According to rev-vdW-DF2, W$_3$S$_2$Se$_2$Te$_2$ (P3m1, trigonal) has a unit cell volume (Z = 1) of 195.8 Å³ and a volume per atom of 21.75 Å³.